Calculated properties

1. CsNa2VSe4 [I-42m]: r2SCAN+rVV10 shifted to the HSE06 gap calculated onset above band gap 0.02 eV, onset of direct absorption at 10 per μm 2.33 eV, direct absorption at 589 nm 4.0 per μm, efficiency of an ideal solar cell 0.5 μm thick by direct absorption 22.9 %